Calculations on ζ-dimanganese nitride (at T = 300 K) with r²SCAN (remark: These force constants put the top of the spectrum at 523 cm⁻¹, where frozen waves give 577, so the fit is doubtful) yield a force from third-order IFCs as % of that from second-order IFCs at classical thermal displacements of 22, a four-phonon percentage of the total scattering rate of heat-carrying phonons of 13 and a coherences' conductivity κC as a percentage of total lattice thermal conductivity of 1.
With r²SCAN, we obtain for M-type GdTaO4 [C2/c] (at 600 K) a force from third-order IFCs as % of that from second-order IFCs at classical thermal displacements of 20, a four-phonon percentage of the total scattering rate of heat-carrying phonons of 11 and a coherences' conductivity κC as a percentage of total lattice thermal conductivity of 19.
With r²SCAN+U, we obtain for Sr3Cr(BO3)3 [R-3] (at 300 K) a force from third-order IFCs as % of that from second-order IFCs at classical thermal displacements of 14, a four-phonon percentage of the total scattering rate of heat-carrying phonons of 5 and a coherences' conductivity κC as a percentage of total lattice thermal conductivity of 12.
Calculations on CaBiGaB2O7 [Cmm2] (at 600 K) with r²SCAN yield a force from third-order IFCs as % of that from second-order IFCs at classical thermal displacements of 18, a four-phonon percentage of the total scattering rate of heat-carrying phonons of 22 and a coherences' conductivity κC as a percentage of total lattice thermal conductivity of 52.
Calculations on CoVO4 [C2/m] (at 600 K) with r²SCAN+U yield a force from third-order IFCs as % of that from second-order IFCs at classical thermal displacements of 18, a four-phonon percentage of the total scattering rate of heat-carrying phonons of 9 and a coherences' conductivity κC as a percentage of total lattice thermal conductivity of 6.
With r²SCAN+rVV10, we obtain for K6MgBr8 [Fm-3m, No. 225] (at T = 300 K) a force from third-order IFCs as % of that from second-order IFCs at classical thermal displacements of 30, a four-phonon percentage of the total scattering rate of heat-carrying phonons of 14 and a coherences' conductivity κC as a percentage of total lattice thermal conductivity of 21.
With r²SCAN, we obtain for scheelite-type BaWO4 [I41/a] (at 300 K) a force from third-order IFCs as % of that from second-order IFCs at classical thermal displacements of 15, a four-phonon percentage of the total scattering rate of heat-carrying phonons of 10 and a coherences' conductivity κC as a percentage of total lattice thermal conductivity of 9.
With r²SCAN, we obtain for Cu3Zn(OH)6Cl2 [R-3m] (at 300 K) a force from third-order IFCs as % of that from second-order IFCs at classical thermal displacements of 20 and a four-phonon percentage of the total scattering rate of heat-carrying phonons of 14.
Calculations on 2H-silver cobalt oxide (at T = 300 K) with r²SCAN+U yield a force from third-order IFCs as % of that from second-order IFCs at classical thermal displacements of 14, a four-phonon percentage of the total scattering rate of heat-carrying phonons of 9 and a coherences' conductivity κC as a percentage of total lattice thermal conductivity of 0.00.
With r²SCAN+U, we obtain for Li2Co(SO4)2 [P21/c, No. 14] (at T = 300 K) a force from third-order IFCs as % of that from second-order IFCs at classical thermal displacements of 13, a four-phonon percentage of the total scattering rate of heat-carrying phonons of 19 and a coherences' conductivity κC as a percentage of total lattice thermal conductivity of 12.
Calculations on KGaPH [P3m1, No. 156] (at T = 300 K) with r²SCAN yield a force from third-order IFCs as % of that from second-order IFCs at classical thermal displacements of 21, a four-phonon percentage of the total scattering rate of heat-carrying phonons of 12 and a coherences' conductivity κC as a percentage of total lattice thermal conductivity of 2.
Calculations on CuMg4O5 [C2/m, No. 12] (at T = 300 K) with r²SCAN yield a force from third-order IFCs as % of that from second-order IFCs at classical thermal displacements of 14, a four-phonon percentage of the total scattering rate of heat-carrying phonons of 9 and a coherences' conductivity κC as a percentage of total lattice thermal conductivity of 4.
Calculations on manganese(II,III) oxide [I41/amd, No. 141] (at T = 600 K) with r²SCAN+U yield a force from third-order IFCs as % of that from second-order IFCs at classical thermal displacements of 24, a four-phonon percentage of the total scattering rate of heat-carrying phonons of 10 and a coherences' conductivity κC as a percentage of total lattice thermal conductivity of 11.
Calculations on Ag2CdSnS4 [Pmn21, No. 31] (at T = 300 K) with r²SCAN+rVV10 yield a force from third-order IFCs as % of that from second-order IFCs at classical thermal displacements of 24, a four-phonon percentage of the total scattering rate of heat-carrying phonons of 34 and a coherences' conductivity κC as a percentage of total lattice thermal conductivity of 20.
Calculations on CuPdF4 [P21/c, No. 14] (at T = 300 K) with r²SCAN+rVV10 yield a force from third-order IFCs as % of that from second-order IFCs at classical thermal displacements of 20, a four-phonon percentage of the total scattering rate of heat-carrying phonons of 16 and a coherences' conductivity κC as a percentage of total lattice thermal conductivity of 10.
Calculations on paracelsian-type SrGa2Si2O8 (at T = 600 K) with r²SCAN yield a force from third-order IFCs as % of that from second-order IFCs at classical thermal displacements of 20, a four-phonon percentage of the total scattering rate of heat-carrying phonons of 17 and a coherences' conductivity κC as a percentage of total lattice thermal conductivity of 30.